ZrCo<sub>4</sub>Al [F-43m] | DFT-r2SCAN | E<sub>f</sub>: -0.26 eV atom⁻¹
AgCu<sub>2</sub>GeF<sub>8</sub> [P-1] | DFT-r2SCAN | logarithmic volume derivative of the magnetic moment: -0.27 | bulk modulus: 37.5 GPa
Ba(OH)<sub>2</sub>·3H<sub>2</sub>O [Pnma] | r2SCAN+rVV10 | √⟨u²⟩ per Cartesian component for Ba at 298 K: 0.110 angstrom | √⟨u²⟩ per Cartesian component for O at 298 K: 0.136 angstrom | √⟨u²⟩ per Cartesian component for H at 298 K: 0.171 angstrom
Li<sub>4</sub>SnSb<sub>2</sub> [R-3m] | DFT-r2SCAN | electron density-of-states effective mass: 0.87 m₀ | effective density of states at the conduction band edge at 300 K: 2e+19 per cm³ | CB1–CB2 separation: 0.19 eV | hole effective mass: 0.42 m₀ | m*<sub>DOS</sub>,h: 1.8 m₀ | effective density of states at the valence band edge at 300 K: 6e+19 per cm³
C<sub>18</sub>H<sub>24</sub>N<sub>6</sub>O<sub>6</sub>S<sub>2</sub> [P-1] | r2SCAN+rVV10 | modulus of rigidity (G): 3.9 GPa | Young's modulus (Y): 10.8 GPa | negative ratio of transverse to axial strain: 0.40 | volumetric mass density: 1.50 g cm⁻³ | bulk modulus: 16.4 GPa | universal anisotropy index (5G_V/G<sub>R</sub> + K<sub>V</sub>/K<sub>R</sub> − 6): 4.4
ZnRe2O8 [P-3m1] | DFT-r2SCAN | volumetric mass density: 5.24 g cm⁻³ | energy above the convex hull of competing phases: -107 meV per atom | cohesive energy: 5.32 eV atom⁻¹; vs experiment: ZnRe2O8 (phase not stated): density 5.46 g/cm³
Mg2CdZnO4 [Pm] | DFT-PBEsol | CBM effective mass: 0.24 m₀
Ru<sub>4</sub>H<sub>3</sub>BC<sub>12</sub>O<sub>12</sub> [Cm] | r2SCAN+rVV10 | Bader partial charge averaged over Ru sites: 0.63 e | Bader partial charge averaged over H sites: -0.39 e | Bader partial charge averaged over B sites: 0.49 e | Bader partial charge averaged over C sites: 1.02 e | Bader partial charge averaged over O sites: -1.18 e
Ga2Al3As5 [Cm] | DFT (LDA) | theoretical smallest valence-to-conduction band gap at the same k-point: 1.354 eV
HZO (HfZrO<sub>4</sub>) [Pc], Y-for-Zr substitution complexed with a Ti-for-Hf substitution, an ordered alloy | PBE0 (remark: the host may rearrange around Ti_Hf–Y_Zr(+1)) | ε(+1/0) − E<sub>v</sub>: 1.01 eV
Rb2Al2Se3S [P1], at 4 GPa | DD-RSH-CAM | theoretical smallest valence-to-conduction band gap at the same k-point: 4.993 eV
ReMoB<sub>2</sub> [I-4m2], 1 + 1 superlattice | DFT-HSE06 | electronic DOS in a window of about ±0.4 eV centered on the Fermi energy: 0.336 states/eV per atom
Sc<sub>2</sub>Zn<sub>6</sub>Si<sub>3</sub> [P-62m] | DFT-r2SCAN | worst-axis resistivity scaling figure of merit ρ<sub>0</sub> × λ: 46.5 ×10⁻¹⁶ Ω m²
Mg<sub>3</sub>Pd<sub>2</sub> [R-3] | DFT-r2SCAN | abs. cross section per particle volume (small sphere in water, 400–700 nm): 27 μm²/μm³ | abs. cross section per particle volume (small sphere in water, 700–1350 nm): 3.2 μm²/μm³
Cu<sub>3</sub>Ga<sub>2</sub>Sb [P4/mmm] | AM05 | volume per atom: 15.3 Å³ per atom
KNa<sub>2</sub>VO<sub>4</sub> [I-42m] | DFT-PBEsol | theoretical largest eigenvalue gap in the neighborhood of the Fermi level: 3.896 eV | theoretical gap between the highest occupied and lowest unoccupied levels: 3.896 eV